{"compound": "Bi1 O3 Sc1", "space_group": "#9", "system": "biaxially strained by +3% in the (001) plane", "method": "PBE0", "calculated VBM–CBM gap [eV]": 4.82}
{"compound": "KGaGeS4", "space_group": "I-4", "method": "r2SCAN+D3(BJ)", "remark": "doubtful", "hole effective mass m_h* harmonically averaged over directions [m_0]": 1.923}
{"compound": "Os1 Sc6 Zn5", "space_group": "#65", "method": "r²SCAN", "per-atom electron population of the occupied Sc(3d) states": 2.1, "occupied Sc 3d band center relative to the Fermi level [eV]": -1.72, "per-atom electron population of the occupied Os(5d) states": 7.3, "occupied Os 5d band center relative to the Fermi level [eV]": -2.19, "per-atom electron population of the occupied Zn(3d) states": 9.9, "occupied Zn 3d band center relative to the Fermi level [eV]": -7.24}
{"compound": "I4 K2 Na1 Rb1", "space_group": "#10", "method": "r2SCAN+rVV10", "electron effective mass [m_0]": 0.34}